{"compound": "tetragonal RuFe2Ni", "space_group": "P4/mmm, no. 123", "method": "DFT (PBE)", "volume of the conventional unit cell [Å³]": 49.31, "number of formula units Z": 1, "volume per atom [Å³]": 12.33}
{"compound": "tetragonal rubidium tetrafluoroaluminate (RbAlF4)", "space_group": "P4/mbm, no. 127", "method": "PET-MAD-S 1.6 (machine-learned potential)", "unit-cell volume [Å³]": 164.6, "number of atoms in the cell": 12}